First-principles data

[G0W0@r²SCAN] lanthanum thorium telluride (LaThTe6) (space group Amm2): inelastic lifetime τ of 2 eV electrons in the G0W0 approximation = 29.7 fs, G0W0 electron inelastic mean free path at 2 eV = 2.3 nm, G0W0 electron inelastic mean free path at 5 eV = 0.7 nm, hot-hole lifetime at 2 eV (G0W0) = 19.8 fs, hot-hole inelastic mean free path λ_h at 2 eV from one-shot GW = 5.8 nm
[G0W0@r²SCAN] Ba-Ir compound Ba3Ir (space group Cmcm), start: r²SCAN: inelastic lifetime τ of 2 eV electrons in the G0W0 approximation = 2.7 fs, G0W0 electron inelastic mean free path at 2 eV = 0.7 nm, hot-hole lifetime at 2 eV (G0W0) = 5.2 fs, hot-hole inelastic mean free path λ_h at 2 eV from one-shot GW = 0.4 nm, G0W0 electron inelastic mean free path at 5 eV = 0.3 nm
[G0W0@r²SCAN] Sn4SbTe5 (space group I4/mmm), start: r²SCAN: inelastic lifetime τ of 2 eV electrons in the G0W0 approximation = 10.5 fs, G0W0 electron inelastic mean free path at 2 eV = 13.0 nm, hot-hole lifetime at 2 eV (G0W0) = 19.0 fs, hot-hole inelastic mean free path λ_h at 2 eV from one-shot GW = 15.0 nm, G0W0 electron inelastic mean free path at 5 eV = 2.1 nm
[G0W0@r²SCAN] nickel telluride (NiTe2) (space group Pnma), start: r²SCAN: inelastic lifetime τ of 2 eV electrons in the G0W0 approximation = 4.3 fs, G0W0 electron inelastic mean free path at 2 eV = 1.9 nm, hot-hole lifetime at 2 eV (G0W0) = 5.8 fs, hot-hole inelastic mean free path λ_h at 2 eV from one-shot GW = 0.9 nm, G0W0 electron inelastic mean free path at 5 eV = 2.5 nm
[G0W0@r²SCAN] Zr4AlC3 (space group P63/mmc): inelastic lifetime τ of 2 eV electrons in the G0W0 approximation = 10.1 fs, G0W0 electron inelastic mean free path at 2 eV = 4.3 nm, G0W0 electron inelastic mean free path at 5 eV = 0.8 nm, hot-hole lifetime at 2 eV (G0W0) = 13.8 fs, hot-hole inelastic mean free path λ_h at 2 eV from one-shot GW = 3.9 nm
[G0W0@r²SCAN] Hf4CN3 (space group Pmmm), start: r²SCAN: inelastic lifetime τ of 2 eV electrons in the G0W0 approximation = 8.7 fs, G0W0 electron inelastic mean free path at 2 eV = 7.8 nm, hot-hole lifetime at 2 eV (G0W0) = 9.4 fs, hot-hole inelastic mean free path λ_h at 2 eV from one-shot GW = 7.8 nm, G0W0 electron inelastic mean free path at 5 eV = 1.3 nm
[G0W0@r²SCAN] Sc-Cu compound ScCu3 (space group Pmmn), start: r²SCAN: inelastic lifetime τ of 2 eV electrons in the G0W0 approximation = 7.2 fs, G0W0 electron inelastic mean free path at 2 eV = 1.9 nm, hot-hole lifetime at 2 eV (G0W0) = 13.0 fs, hot-hole inelastic mean free path λ_h at 2 eV from one-shot GW = 2.2 nm, G0W0 electron inelastic mean free path at 5 eV = 0.54 nm
[G0W0@r²SCAN] nickel rhodium silicide (Ni3RhSi4) (space group Pm): inelastic lifetime τ of 2 eV electrons in the G0W0 approximation = 9.9 fs, G0W0 electron inelastic mean free path at 2 eV = 6.1 nm, G0W0 electron inelastic mean free path at 5 eV = 1.9 nm, hot-hole lifetime at 2 eV (G0W0) = 9.4 fs, hot-hole inelastic mean free path λ_h at 2 eV from one-shot GW = 1.2 nm
[G0W0@r²SCAN] tin antimonide (Sn2Sb) (space group R-3m): inelastic lifetime τ of 2 eV electrons in the G0W0 approximation = 16.2 fs, G0W0 electron inelastic mean free path at 2 eV = 9.9 nm, G0W0 electron inelastic mean free path at 5 eV = 1.9 nm, hot-hole lifetime at 2 eV (G0W0) = 17.2 fs, hot-hole inelastic mean free path λ_h at 2 eV from one-shot GW = 9.6 nm